Simulation summary

At the r²SCAN level, VTaSi (space group I4/mmm) shows a unit cell volume of 187.0 Å³, a number of atoms in the cell of 12 and a volume per atom of 15.59 Å³.
According to r²SCAN, In7Zn2 (space group P-31m) (remark: doubtful: it relaxed to a cell whose proportions differ from the given one's by over 8%) has a cell volume V (9 atoms) of 217.4 Å³.
At the r²SCAN level, Mg2Co2Ga (space group P4/mbm) shows a unit cell volume of 151.1 Å³ and a number of atoms in the cell of 10.
According to HSE06, Cs2Ge2O3 (space group I213) has a unit cell volume (28 atoms) of 646.0 Å³ and a volume per atom of 23.07 Å³.
According to MACE-MPA-0 (machine-learned potential), Hf4Zr3TiO4 (space group Cm) has a unit-cell volume of 368.8 Å³ and a number of formula units Z of 2.
At the PET-OMat-S (machine-learned potential) level, Ca2Zn2GeSn (space group P-6m2) shows a volume of the conventional unit cell of 140.2 Å³ and a number of atoms in the cell of 6.
At the r²SCAN level, NiIrSi4 (space group P4/mmm) shows a volume of the unit cell of 84.84 Å³ and a number of atoms in the cell of 6.
At the PBEsol level, LiGe (space group I41/a) shows a conventional cell volume of 538.6 Å³ and a number of atoms in the cell of 32.
According to r2SCAN+D3(BJ)-ATM, Hf3Ge3N8 (space group R-3m) has a unit cell volume (hexagonal axes, 42 atoms) of 487.1 Å³.
At the PBEsol level, Ni5AlAs (space group P4/mmm) shows a cell volume V of 82.22 Å³ and a number of atoms in the cell of 7.
According to r²SCAN, Ti2NiIr (space group Fm-3m) has a unit cell volume (16 atoms) of 226.9 Å³.
At the optPBE-vdW level, Y3HfCu2 (space group P4/mmm) shows a unit cell volume (Z = 1) of 137.7 Å³.
At the r²SCAN level, BeAlBO4 (space group Pnma) shows a volume of the unit cell of 206.4 Å³ and a number of formula units Z of 4.
According to r²SCAN, TaWN (space group P4/nmm) has a cell volume of 74.53 Å³ and a number of formula units Z of 2.
According to r²SCAN, CoRuP (space group P-62m) has a conventional cell volume of 104.7 Å³, a number of formula units Z of 3 and a volume per atom of 11.63 Å³.
According to r2SCAN+rVV10, C8H9I3O2Te (space group P-1) has a unit cell volume of 695.1 Å³ and a number of atoms in the cell of 46.
According to PBE+D3, LiLuF4 (space group I41/a) has a cell volume of 280.3 Å³ and a number of atoms in the cell of 24.
At the r²SCAN level, Na3HgTl (space group R3m) shows a volume of the unit cell (hexagonal axes) of 388.1 Å³ and a number of formula units Z of 3.
According to HISS+SOC, SrLaKSSe2 (space group Cmcm) has a unit cell volume of 1460 Å³, a number of formula units Z of 4 and a volume per atom of 60.83 Å³.
According to r2SCAN+rVV10, La3MgN (space group Pmmm) has a unit cell volume of 138.7 Å³ and a number of atoms in the cell of 5.
According to r²SCAN, copper antimony disulfide (space group Cmc21) has a unit-cell volume of 355.7 Å³ and a number of formula units Z of 4.
According to rev-vdW-DF2, SrPb2O2Br2 (space group P-1) has a unit cell volume (7 atoms) of 180.5 Å³ and a volume per atom of 25.79 Å³.
At the r2SCAN+U level, BaCu2O4 (space group Imma) shows a volume of the unit cell (Z = 4) of 439.6 Å³.
At the MACE-MPA-0 (machine-learned potential) level, SrAu5 (space group P6/mmm) shows a conventional cell volume of 132.5 Å³ and a number of atoms in the cell of 6.
At the r²SCAN level, V4Os (space group I4/m) shows a unit-cell volume (10 atoms) of 132.4 Å³.
At the HSE06 level, cesium dibromoiodide (space group R-3m) shows a conventional cell volume (hexagonal axes, Z = 3) of 511.1 Å³.
At the r2SCAN+D3 level, CsOs2O6 (space group Fd-3m) shows a cell volume V (72 atoms) of 1041 Å³.
At the RPBE level, ordered Hf0.5Zr0.5O2 (space group P4/nbm) shows a unit cell volume (12 atoms) of 138.5 Å³.
According to PBE, germanium carbide (space group Pm) has a volume of the conventional unit cell (Z = 4) of 101.6 Å³ and a volume per atom of 12.70 Å³.
According to r2SCAN+D4, B2 YAg has a unit-cell volume of 47.14 Å³ and a number of atoms in the cell of 2.
According to PBEsol, Zr6CN3 (space group C2) has a unit cell volume of 291.4 Å³ and a number of formula units Z of 2.
According to r2SCAN+rVV10, GeAs2Te4 (space group R-3m) has a unit cell volume (hexagonal axes) of 577.3 Å³ and a number of atoms in the cell of 21.